Calculated properties

Compound; Space group; Functional; Unit-cell volume [Å³]; Number of atoms in the cell
ScIrB2; Pnma; r²SCAN; 181.4; 16